Computed values

[r2SCAN+rVV10] MnTiTe4 in C2/m, monoclinic: mean density of states in a window of roughly ±0.2 eV centred on EF = 0.402 states/eV per atom, near-EF spin polarization = 56.69 %, highest spin moment of any atom = 3.695 Bohr magnetons
[PBEsol] Ni2Ru2Mo in I4mm, tetragonal, shear strain of +3% between the [001] and [110] directions: mean density of states in a window of roughly ±0.2 eV centred on EF = 1.178 states/eV per atom, E_strained − E_unstrained = 6.441 meV/atom, shearing stress = 5.452 GPa
[PBEsol] Pd2Ti in I4/mmm, tetragonal, -3% uniaxial deformation along [001]: mean density of states in a window of roughly ±0.2 eV centred on EF = 0.700 states/eV per atom, mean magnitude of the group velocity on the Fermi surface = 3.192 10⁵ m/s, E_strained − E_unstrained = 6.879 meV/atom, stress along the uniaxial loading direction (positive for tension) = -5.193 GPa
[PBEsol] Ir2TaMg(110) in P4/mmm, tetragonal, film thickness 6.3 Å: mean density of states in a window of roughly ±0.2 eV centred on EF = 0.880 states/eV per atom
[HSE06] Fe4IrNiGe2 in P-4m2: mean density of states in a window of roughly ±0.2 eV centred on EF = 0.282 states/eV per atom, near-EF spin polarization = 23.35 %, highest spin moment of any atom = 3.177 Bohr magnetons
[PBEsol] ordered Al0.5In0.5Ni in P6_3/mmc, hexagonal: mean density of states in a window of roughly ±0.2 eV centred on EF = 0.441 states/eV per atom, G_VRH = 73.41 GPa, E_VRH = 187.8 GPa, second-order elastic constant C11 = 250.7 GPa, second-order elastic constant C12 = 102.5 GPa, second-order elastic constant C13 = 88.04 GPa
[optB88-vdW] Cu4KS3 in P4/mmm, tetragonal, under biaxial strain of +1% in the (001) plane: mean density of states in a window of roughly ±0.2 eV centred on EF = 0.501 states/eV per atom
[MS-B86bl] YTaN2 in P63/mmc: mean density of states in a window of roughly ±0.2 eV centred on EF = 0.026 states/eV per atom
[PBEsol] Ti4C3 in I4/mmm, tetragonal: mean density of states in a window of roughly ±0.2 eV centred on EF = 0.354 states/eV per atom
[optB88-vdW] ordered WSi1.5Ge0.5(010) in Amm2, orthorhombic, film thickness 4.6 Å (remark: doubtful): mean density of states in a window of roughly ±0.2 eV centred on EF = 0.719 states/eV per atom
[LDA] TiRuW2N4 in Pmm2, on the lattice of TiNbW2N4: mean density of states in a window of roughly ±0.2 eV centred on EF = 0.522 states/eV per atom
[HSE06] Au5Cr3 in Cmmm, orthorhombic, P = 4 GPa (remark: not the ground state): mean density of states in a window of roughly ±0.2 eV centred on EF = 0.274 states/eV per atom, near-EF spin polarization = -4.01 %, highest spin moment of any atom = 4.152 Bohr magnetons
[SOGGA] Pd2FeCo in Imm2: mean density of states in a window of roughly ±0.2 eV centred on EF = 0.957 states/eV per atom, mean magnitude of the group velocity on the Fermi surface = 2.566 10⁵ m/s, near-EF spin polarization = -69.99 %, highest spin moment of any atom = 2.950 Bohr magnetons
[LDA] Ag2CuSiTe4 in I-42m, +3% uniaxial strain along [001], other dimensions held: mean density of states in a window of roughly ±0.2 eV centred on EF = 0.498 states/eV per atom
[WC] RuZr2Ti in I4/mmm, tetragonal: mean density of states in a window of roughly ±0.2 eV centred on EF = 1.054 states/eV per atom
[r2SCAN] La2Ir3RhGe4 in P-4m2, at 5 GPa (remark: doubtful: the k-mesh, or the interpolation on it, may be too coarse): mean density of states in a window of roughly ±0.2 eV centred on EF = 0.521 states/eV per atom